[r²SCAN+U] Cr4O7 in P-1: ρλ product along the least favorable axis = 132 ×10⁻¹⁶ Ω m², current spin polarization = 100 %
[r²SCAN+rVV10] Y8InS4 in I4/m: compression modulus = 71 GPa
[HSE06 hybrid DFT] Li₂Ge₂S₅ in Pmm2: calculated minimum direct energy gap = 2.19 eV, calculated band gap with SOC = 2.19 eV
[r2SCAN meta-GGA] Zn₂SrGe₂ in I4/mmm, neutral Zn vacancy, Zn-rich growth conditions: unrelaxed defect formation energy = 0.39 eV
[r²SCAN+rVV10] CePbTl₂S₄ in P2/m: minimum Ce–S interatomic distance = 2.69 Å, minimum Pb–S interatomic distance = 2.93 Å, minimum Tl–S interatomic distance = 3.12 Å
[r²SCAN+U] NbCrO₄ in C2/m, temperature: 300 K: force from third-order IFCs as % of that from second-order IFCs at classical thermal displacements = 13, % of heat-carrying phonon scattering from 4ph processes = 3, coherences' conductivity κC as a percentage of total lattice thermal conductivity = 2
[PET-OMAD-S+D3(BJ) (machine-learned potential)] BaBi2O4 in C2/m, +1.2% biaxial strain in the (100) plane (remark: without LO-TO splitting): top zone-centre optical mode = 634 cm^-1
[r2SCAN meta-GGA] NbScO₄ in I4₁md: compression modulus = 203 GPa